First-principles data

r²SCAN shifted to the HSE06 gap gives monoclinic Sr3(SeO3)2Cl2 in C2, No. 5 an onset of direct absorption at 1 per μm of 5.75 eV, a calculated onset above band gap of 0.06 eV, an onset of direct absorption at 10 per μm of 6.54 eV, a direct absorption at 589 nm of 0.00 per μm and an efficiency of an ideal solar cell 0.5 μm thick by direct absorption of 0.0 %.
r²SCAN+rVV10 shifted to the HSE06 gap gives triclinic C8H20BiCuI5N in P-1, No. 2 an onset of direct absorption at 1 per μm of 3.08 eV, a calculated onset above band gap of 0.07 eV, an onset of direct absorption at 10 per μm of 3.57 eV, a direct absorption at 589 nm of 0.00 per μm and an efficiency of an ideal solar cell 0.5 μm thick by direct absorption of 3.5 %.
r²SCAN shifted to the HSE06 gap + SOC predicts that RbPb2LaCl8 in Pmmm has an onset of direct absorption at 1 per μm of 4.35 eV, a calculated onset above band gap of 0.47 eV, an onset of direct absorption at 10 per μm of 4.52 eV, a direct absorption at 589 nm of 0.00 per μm and an efficiency of an ideal solar cell 0.5 μm thick by direct absorption of 0.0 %.
r²SCAN shifted to the HSE06 gap gives monoclinic ZnRhF5 in C2/c, No. 15 an onset of direct absorption at 1 per μm of 4.00 eV, a calculated onset above band gap of 0.77 eV, an onset of direct absorption at 10 per μm of 4.21 eV, a direct absorption at 589 nm of 0.00 per μm and an efficiency of an ideal solar cell 0.5 μm thick by direct absorption of 0.3 %.
r²SCAN shifted to the HSE06 gap predicts that monoclinic Cs2Zn2O3 in C2/m, No. 12 has an onset of direct absorption at 1 per μm of 3.37 eV, a calculated onset above band gap of 0.04 eV, an onset of direct absorption at 10 per μm of 4.61 eV, a direct absorption at 589 nm of 0.00 per μm and an efficiency of an ideal solar cell 0.5 μm thick by direct absorption of 1.8 %.
r²SCAN shifted to the HSE06 gap predicts that NaBiWO4(SO4) in I-4 has an onset of direct absorption at 1 per μm of 5.23 eV, a calculated onset above band gap of 0.02 eV, an onset of direct absorption at 10 per μm of 5.30 eV, a direct absorption at 589 nm of 0.00 per μm and an efficiency of an ideal solar cell 0.5 μm thick by direct absorption of 0.0 %.
r²SCAN+rVV10 shifted to the HSE06 gap predicts that SrErInBr6 in P-31c (remark: 4f levels left out) has an onset of direct absorption at 1 per μm of 4.13 eV, a calculated onset above band gap of 0.24 eV, an onset of direct absorption at 10 per μm of 4.34 eV, a direct absorption at 589 nm of 0.00 per μm and an efficiency of an ideal solar cell 0.5 μm thick by direct absorption of 0.0 %.
r²SCAN+U shifted to the HSE06 gap predicts that rhombohedral Sr3ScCrO6 in R-3c, No. 167 has an onset of direct absorption at 1 per μm of 4.66 eV, a calculated onset above band gap of 0.01 eV, an onset of direct absorption at 10 per μm of 4.73 eV, a direct absorption at 589 nm of 0.00 per μm and an efficiency of an ideal solar cell 0.5 μm thick by direct absorption of 0.0 %.